* Ti-Mo-Ru compound Ti₅MoRu₄ [P4/mmm, #123]: DFT-HSE06 cell volume V (Z = 1) 145.2 Å³
* CsCl-type CaHg [Pm3̄m, #221]: r2SCAN+rVV10 cell volume V (2 atoms) 51.84 Å³, volume per atom 25.92 Å³
* In₃Te₂Se₂ [C2/m, #12]: r2SCAN+rVV10 cell volume V 388.8 Å³, number of atoms in the cell 14
* aluminum zirconium nitride AlZr₃₁N₃₂ [Pm3̄m, #221]: DFT-r2SCAN cell volume V 765.4 Å³, number of formula units Z 1
* magnesium gallium nitride Mg₃GaN₃ [P6₃/mmc, #194]: DFT-HSE06 cell volume V 193.4 Å³, number of atoms in the cell 14
* Ac₂(AsO₃)(AsO₄) [Pm, #6]: DFT-r2SCAN cell volume V (Z = 1) 163.1 Å³
* gadolinium chromium iridium oxide GdCrIrO₆ [P3̄1c, #163]: r2SCAN+U cell volume V (Z = 2) 221.4 Å³
* ordered Hg₀.₈Cd₀.₂Se₀.₄Te₀.₆ [R3m, #160]: Stillinger-Weber (force field) cell volume V (hexagonal axes, 30 atoms) 939.9 Å³
* CaMgSbBr [P3̄m1, #164]: HSE06+D3 cell volume V 229.9 Å³, number of formula units Z 2, volume per atom 28.74 Å³
* O [Pnnm]: r2SCAN+D3(BJ) cell volume V (24 atoms) 288.0 Å³
* Ti-Ag compound TiAg [P4/nmm, #129]: DFT-PBEsol cell volume V 65.51 Å³, number of formula units Z 2
* defect chalcopyrite CoGa₂S₄: r2SCAN+rVV10 cell volume V (14 atoms) 284.1 Å³